Calculated properties

compound & symmetry & case & theory & remark & result & experimental value \\
\hline
RbAs & P212121 & - & r2SCAN+rVV10 & - & 44 component of the elastic stiffness tensor in Voigt notation 6.8 GPa; 55 component of the elastic stiffness tensor in Voigt notation 13.5 GPa; 66 component of the elastic stiffness tensor in Voigt notation 4.6 GPa & - \\
amorphous SiN (atomic ratio Si:N = 45:55, 2.805 g/cc) & - & - & r2SCAN+rVV10 & a learned potential made the glass & clamped-ion relative permittivity 4.57; static dielectric constant 9.15 & - \\
tetragonal nickel tin antimonide (Ni$_{12}$Sn$_{3}$Sb) & P4/mmm, no. 123 & - & DFT (r2SCAN) & - & Ni 3d PDOS at E$_{F}$ (states/eV/Ni atom) 0.30; Sn 5s PDOS at E$_{F}$ (states/eV/Sn atom) 0.002; Sn 5p PDOS at E$_{F}$ (states/eV/Sn atom) 0.11; Sb 5s PDOS at E$_{F}$ (states/eV/Sb atom) 0.005; Sb 5p PDOS at E$_{F}$ (states/eV/Sb atom) 0.23 & - \\
tetragonal FrHF$_{2}$ & I4/mcm, no. 140 & - & DFT (r2SCAN) & - & EFG tensor eigenvalue V$_{zz}$ for F 10.1 ×10²¹ V/m²; quadrupole asymmetry parameter for fluorine 0.05 & - \\
monoclinic thallium telluride (Tl$_{2}$Te$_{3}$) & Cc, no. 9 & - & r2SCAN+rVV10 & - & m$_{e}$* 0.62 m0 & - \\
CsDyCdSe3 & Cmcm & - & SCAN & 4f levels left out & computed min. direct gap 2.61 eV & band gap 2.57 eV (single crystal, (010) face) \\
orthorhombic Ti$_{6}$FeCo intermetallic & Amm2, no. 38 & - & DFT (r2SCAN) & - & number of electrons in occupied 3d states per Ti atom 2.9; normalized first moment of the occupied Ti 3d projected density of states about E$_{F}$ -1.51 eV; number of electrons in occupied 3d states per Fe atom 6.9; normalized first moment of the occupied Fe 3d projected density of states about E$_{F}$ -2.09 eV; number of electrons in occupied 3d states per Co atom 7.9; normalized first moment of the occupied Co 3d projected density of states about E$_{F}$ -2.41 eV & - \\
MgIn2S4 & Imma & on the r2SCAN structure & G0W0 from HSE06 & - & computed bandgap 2.4 eV & - \\